Computed values

| Compound | Space group | Theory | Result |
|---|---|---|---|
| rhombohedral GaAlY2O6 | No. 148 | BLYP | volume of the conventional unit cell (hexagonal axes) 340.7 Å³; number of formula units Z 3; volume per atom 11.36 Å³ |
| orthorhombic ordered Ga0.5Al0.5P0.75As0.25 | No. 42 | rev-vdW-DF2 | unit cell volume 687.0 Å³; number of atoms in the cell 32 |
| tetragonal TaYN2O | No. 99 | LAK | volume of the conventional unit cell (Z = 1) 72.63 Å³ |
| MgCd3SSeTe2 | Pmm2 | PET-MAD-S 1.6+D3(BJ) (machine-learned potential) | volume of the unit cell 238.4 Å³; number of atoms in the cell 8; volume per atom 29.80 Å³ |
| hexagonal CuNiCaSi | No. 187 | PBEsol | cell volume V (8 atoms) 135.3 Å³; volume per atom 16.91 Å³ |
| trigonal K3C4S | No. 156 | r²SCAN+rVV10 | volume of the unit cell 771.8 Å³; number of formula units Z 4 |
| tetragonal SnSb2Se2Te2 | No. 119 | PET-OMat-S (machine-learned potential) | cell volume V 429.0 Å³; number of formula units Z 2 |
| AlB2-type chromium diboride | No. 191 | PET-OMat-S (machine-learned potential) | unit cell volume 22.67 Å³; number of formula units Z 1 |
| orthorhombic Pb2SrF6 | No. 71 | PBEsol | conventional cell volume 300.7 Å³; number of formula units Z 2; volume per atom 16.70 Å³ |
| monoclinic Ga3CuK2Se6 | No. 15 | HSEsol | cell volume V (Z = 8) 2468 Å³ |
| GaAlSbAs | Pm | PET-MAD-S 1.6 (machine-learned potential) | unit cell volume 207.5 Å³; number of formula units Z 2 |
| KScHf2O6 | Amm2 | MACE-MPA-0 (machine-learned potential) | volume of the conventional unit cell 281.4 Å³; number of atoms in the cell 20; volume per atom 14.07 Å³ |